Calculated properties

r2SCAN predicts that A-site-ordered spinel Cr₄InCuSe₈ (T = 600 K) has a frequency below which phonons contribute 50% of κL in 100 nm grains of 52 cm⁻¹ and a frequency below which phonons contribute 90% of κL in 100 nm grains of 118 cm⁻¹.